Q: What does r2SCAN with HSE06 band edges give for S on O's site in bixbyite In2O3 [Ia-3] (in the growth that favours it most) (remark: further charges may be stable)?
A: The defect formation energy ΔHD,q (q = +4, EF = EV) is -3.42 eV.